First-principles data

| Formula | Symmetry | Case | Functional | Remark | Result | expt. |
|---|---|---|---|---|---|---|
| hexagonal N3 Si1 Y4 | No. 194 | - | DFT-r2SCAN | - | bulk elastic modulus 135 GPa | - |
| RbLi2Ga2(BO3)3 | P2/c | at 600 K | DFT-r2SCAN | - | phonon frequency at which cumulative κ_lat reaches 90% of the total 250 1/cm | - |
| rhombohedral Co1 Ga1 Se8 V3 | No. 160 | - | r2SCAN and PBEsol+U | signs depend on the cell's orientation | piezoelectric matrix element e15 (stress-charge form) -0.07 C m⁻²; piezoelectric matrix element e22 (stress-charge form) -0.02 C m⁻²; piezoelectric matrix element e31 (stress-charge form) 0.01 C m⁻²; piezoelectric matrix element e33 (stress-charge form) 0.11 C m⁻² | - |
| ZnLu2O4 | Fd-3m | - | DFT-PBEsol | - | atomic volume 13.3 A^3/atom | - |
| tetragonal Br6 Hg1 Pd1 Rb2 | No. 139 | - | r2SCAN+rVV10 | - | energy above the convex hull 19 meV per atom; E_coh 2.67 eV/atom; crystal density 4.93 g/cm³; formation energy per atom including spin-orbit coupling -1.092 eV/atom | - |
| monoclinic Ca3 Mg7 Sn4 | No. 12 | - | DFT-r2SCAN | - | formation energy -0.42 eV/atom | - |
| cubic zinc oxide | No. 216 | applied [110]–[001] shear of +2.25% | PBEsol+U | - | elastic strain energy 1.196 meV per atom; shear stress 1.455 GPa | - |
| CuPt-type InGaP2 | - | holes | r2SCAN with spin–orbit coupling | - | maximum S²σ/τ at 300 K 9.6 ×10¹⁰ W/(m K² s); maximum S²σ/τ at 600 K 32 ×10¹⁰ W/(m K² s); maximum S²σ/τ at 900 K 61 ×10¹⁰ W/(m K² s) | - |
| monoclinic Ir1 K5 O6 | No. 12 | - | DFT-r2SCAN | - | abs(m_spin) on Ir (SOC) 0.68 Bohr magnetons | - |
| monoclinic H6 Li4 Zn1 | No. 9 | - | DFT-r2SCAN | - | ⟨V_Bader⟩(Li) 3.8 Å^3; ⟨V_Bader⟩(Zn) 15.9 Å^3; ⟨V_Bader⟩(H) 13.3 Å^3 | - |
| monoclinic O11 Te4 Y2 | No. 15 | absolute temperature 600 K | DFT-r2SCAN | - | median v_g (heat carriers, highest-κ direction) 2.1 km s⁻¹; median heat-carrier lifetime in the most thermally conductive direction 4.5 ps | - |
| cubic C1 Eu2 I3 Li1 N2 | No. 227 | - | DFT-r2SCAN | - | bulk elastic modulus 38 GPa | - |
| T′-phase lanthanum cuprate | - | (110)-plane biaxial strain: +2% | DFT-r2SCAN | - | frequency of the lowest Γ-point optical mode (negative values denote imaginary frequencies) 111.0 1/cm | - |
| MoIr3O8 | R-3 | neutral O vacancy (next to 3 Ir), 24-atom cell, from the pure elements | DFT-PBEsol | - | defect formation enthalpy ΔH_f 3.80 eV | - |
| hexagonal palladium silicide | - | electrons | r2SCAN with spin–orbit coupling | The undoped crystal's own electrons and holes change the coefficient by 10 μV/K or more up to 10²¹ per cm³ at 300 K, up to 10²¹ at 600 K and up to 10²¹ at 900 K, and the second set's often at heavier doping and lower temperature too. Those values, of which some even have their sign reversed, hang on the overlap, and on giving electrons and holes the same relaxation time. HSE06 gives these bands no gap | Seebeck coefficient at 300 K and a carrier concentration of 1e+18 cm⁻³ 5 uV/K; Seebeck coefficient at 300 K and a carrier concentration of 1e+19 cm⁻³ 5 uV/K; Seebeck coefficient at 300 K and a carrier concentration of 1e+20 cm⁻³ 5 uV/K; Seebeck coefficient at 300 K and a carrier concentration of 1e+21 cm⁻³ 6 uV/K | - |
| tetragonal La1 Mn1 Si2 Ti1 | No. 119 | at the lattice parameters of LaMnTiGe2 | DFT-PBEsol | - | magnetic moment per atom 0.30 μB per atom | - |
| V2Ga5 in contact with GaN (10-10) | - | - | r2SCAN with HSE06 band edges | this method failed its lab check | n-type Schottky barrier height 1.03 eV; p-type Schottky barrier height 2.13 eV | - |
| cubic LaPd3 (111) on rhombohedral RbLuO2 (0001) | - | - | r2SCAN+rVV10 with HSE06 band edges | this method failed a lab check: a barrier's change between two metals on one substrate | n-type Schottky barrier height 4.41 eV; p-type Schottky barrier height 0.76 eV | - |
| RhRuS4 | P21/c | (001) surface, ending in 2 S over RhRu | DFT-r2SCAN | - | work function 4.66 eV | - |
| cubic Ga1 In3 | No. 225 | - | DFT-r2SCAN | - | imaginary part of the interband dielectric function at 3 eV 2.9; imaginary part of the interband dielectric function at 5 eV 0.73 | - |
| gamma-Nb4N3 | - | - | DFT-r2SCAN | - | crystal density 8.25 g/cm³; E_coh 6.86 eV/atom; DOS at the Fermi level 0.352 per eV per atom | NbN0.75 (alloy, γ, I4/mmm): density 8.32 g/cm³ (pycnometric) |
| monoclinic Ge2 Mg2 Pt1 | No. 12 | - | DFT-r2SCAN | - | atomic volume 18.2 A^3/atom | - |
| SnBS3 | P21/c | - | DFT-HSE06 | - | high-frequency dielectric constant 6.80; refractive index (RI) 2.61; birefringence 0.444; reflectivity below the band gap 0.199; optical polarizability 16.5 Å³ per formula unit | - |
| tetragonal La1 Mg2 Zn4 | No. 139 | - | DFT-r2SCAN | - | L* value 89; CIELAB a* -2; b* value 3; CIELAB chroma C* 3 | - |
| cubic Al3 Cr4 Fe8 Ga1 | No. 215 | - | DFT-r2SCAN | - | crystal density 6.618 g/cm³; nearest-neighbor distance averaged over all atoms 2.540 Å; unit-cell parameter a 5.868 Å; average distance between Al and its 8 nearest neighbours 2.541 Å; average distance between Ga and its 8 nearest neighbours 2.541 Å | - |
| F-43m CdSe(111)A on P63/mmc MoSe2(0001) | - | - | r2SCAN+rVV10 | - | interface separation energy 0.33 J/m^2; shortest nearest-neighbour distance across the interface 3.27 Å; interface dipole potential 0.22 eV | - |
| triclinic Fe2(C2O4)(HPO4)2·2H2O | No. 2 | absolute temperature 300 K | r2SCAN+U+rVV10 | - | median phonon MFP for thermal transport 25 nm; thermal-conductivity-weighted median phonon group velocity 2.9 km s⁻¹ | - |
| cubic Bi1 Hf1 Pt1 | No. 216 | - | r2SCAN+rVV10 | - | bulk elastic modulus 126 GPa | - |
| MgV6O5F19 | P1 | - | r2SCAN+U+rVV10 | - | effective hole mass m_h parallel to [110] 42 mₑ | - |
| monoclinic Al1 Ca2 O6 Pt1 | No. 14 | - | DFT-r2SCAN | - | bulk elastic modulus 188 GPa | - |
| orthorhombic Cr5 Ga1 | No. 65 | - | DFT-r2SCAN | - | optical absorption per unit volume of a small spherical particle in water between 400 and 700 nm 9.0 μm²/μm³; optical absorption per unit volume of a small spherical particle in water between 700 and 1350 nm 3.2 μm²/μm³ | - |
| rhombohedral Bi1 Br6 Cs1 Na2 | No. 146 | - | r2SCAN+rVV10 | - | per-atom electron population of the occupied Cs(5p) states 6.0; Cs 5p-band center vs. VBM (occupied states) -6.57 eV; per-atom electron population of the occupied Bi(6s) states 2.0; Bi 6s-band center vs. VBM (occupied states) -9.19 eV; per-atom electron population of the occupied Bi(6p) states 2.0; per-atom electron population of the occupied Br(4p) states 5.6 | - |